| formula | symmetry | method | remark | result |
|---|---|---|---|---|
| PbAl2O4 | Ama2 | DFT (r2SCAN) | - | magnetic moment per formula unit 0.00 μB |
| Ag2CoV2O7 | P-421m | PBE+U | another spin order may be lower | total magnetic moment per formula unit 3.0 Bohr magnetons |
| perovskite CaMnO3 | Pnma | DFT (PBE) | not the ground state | total magnetic moment 3.0 μB/formula unit |
| Sc4GeTe3 | R-3m | r²SCAN+rVV10 | - | total magnetic moment 0.00 μB per formula unit |
| ZnC3O3N5H5 | Cc | r²SCAN+rVV10 | - | net moment per formula unit 0.00 μB |
| La2IrAl3 | P63/mmc | DFT (r2SCAN) | - | total magnetic moment 0.26 μB per formula unit |
| Ca2BeN2 | C2/m | DFT (r2SCAN) | - | net moment per formula unit 0.00 μB |
| Mg2YVO6 | Cmcm | DFT (r2SCAN) | - | net moment 0.00 μB/formula unit |